According to r2SCAN, Dy2O3 [Ia-3] has a phonon cutoff frequency of 608 cm-1, a frequency of the uppermost LO branch as q → 0 of 607 cm-1, a mean vibrational frequency of 306 cm-1, a T_D derived from the average phonon frequency of 587 K, a largest gap in the phonon spectrum of 49 cm-1 and a vibrational zero-point energy of 56.9 meV/atom. In experiments on it, the Debye temperature is 377.9 K (Mn2O3 type, polycrystal, 298 K, from elastic constants).
At the HSE06 level, K3O4Sb [P-43n] (-1.5% isotropic strain within the (001) plane) shows a cell volume per atom of 20.5 Å³/atom.
According to r2SCAN+rVV10, Ga3S4 [C2/m] has a heat of formation of -0.78 eV per atom.
At the r2SCAN level, a (110)-cut slab of Ti2ZnZr3 (about 9 Å thick, with hafnium in place of the outermost titanium) shows a density of states N(E) averaged over approximately E_F ± 0.2 eV of 0.952 states/eV per atom, a spin polarization around the Fermi energy of -10.93 % and a largest on-site spin moment of 0.494 μB.
According to r2SCAN+rVV10, Cu4Ga6InNbNi4 [P-43m] has a magnetic moment of 0.00 Bohr magnetons per atom.
According to r2SCAN+rVV10, La2Te4Y [I-42d] has a La 5d PDOS at E_F (states/eV/La atom) of 1.30, a La 4f PDOS at E_F (states/eV/La atom) of 0.37, an Y 4d PDOS at E_F (states/eV/Y atom) of 1.41, a Te 5s PDOS at E_F (states/eV/Te atom) of 0.022 and a Te 5p PDOS at E_F (states/eV/Te atom) of 0.10.
According to r2SCAN+U, O8P2RbW [P2_1/c] has a heat of formation of -2.43 eV per atom.
At the r2SCAN level, the (112) surface of NbWSi [Pnma] shows a work function Φ of 4.48 eV.
According to r2SCAN, Al substituting for Si (Al_Si) in a-La18.18Si18.18O63.64 (site-averaged, E_F at VBM, μ from fcc Al and elemental Si) (remark: the same calculation in HSE06 failed its lab check; a learned potential made the glass) has a formation energy in charge state 0 of 2.01 eV and a formation energy in charge state -1 of 2.60 eV.
According to GW (G0W0@r2SCAN), Mg3NiO4 [Pm-3m] has a calculated energy gap of 4.51 eV.
At the r2SCAN level, barium ytterbium niobate (Ba2YbNbO6) [Fm-3m] shows a magnetic moment of 0.10 Bohr magnetons per atom.
According to LDA, rhombohedral bismuth selenide [R-3m] (-3% strain applied along the [0001] axis) has a calculated energy gap of 0.00 eV. Experimentally, unstrained Bi2Se3 (rhombohedral, R-3m) has a band gap of 0.3 eV (single crystal).